Simulation summary

* Ag3PdAl3 in I4mm: r2SCAN meta-GGA (remark: doubtful: the cell and its end members may not have kept one structure) E_mix (ref. Ag4Al3 and Pd4Al3, both Immm) -33.82 meV atom⁻¹